* BaCa2P2 (space group P-3m1): AFQMC on cohesion (against r2SCAN) correction by AFQMC to the cohesive energy -0.17 eV per atom
* alpha-AgGaO2: AFQMC on cohesion (against r2SCAN) correction by AFQMC to the cohesive energy -0.02 eV per atom
* Sr4As2O (space group No. 139): AFQMC on cohesion (against r2SCAN+rVV10) correction by AFQMC to the cohesive energy -0.29 eV per atom
* Ba4BiSbO (space group No. 107): AFQMC on cohesion (against r2SCAN+rVV10) correction by AFQMC to the cohesive energy -0.30 eV per atom